Calculated properties

Within rVV10, C10H12P2O8S2 in P-1 is found to have a formation energy of -0.4 eV per atom.